PBEsol+DMFT run on Sc2Ni6Si, (0001) film, about 11 Å thick (on the ordered crystal's own axes) finished: electronic heat capacity coefficient γ = 7.974 mJ/(mol K²)